compound; space group; system; theory; result
Fr3LaF6; C2/m; -; HSE06; computed energy gap 7.06 eV
VCo2Ir; No. 123; -; r2SCAN; "TC 723 K; molecular-field ordering temperature 905 K; Weiss temperature θW -802 K; magnon bandwidth 768 meV"
ScMg2Ir2; No. 65; -; r2SCAN; "400–700 nm absorption cross section per volume of a sphere in water in the small-particle limit 22 μm²/μm³; 700–1350 nm absorption cross section per volume of a sphere in water in the small-particle limit 4.0 μm²/μm³"
MgPtPd4; Cmmm; (100) surface, 3.9 Å film; PET-OMat-S (machine-learned potential); γ_surf 1.49 J/m^2